Computed values

According to r2SCAN, orthorhombic Y3Pt2Ge3 (Cmcm, #63) has a cell volume V (32 atoms) of 652.8 Å³.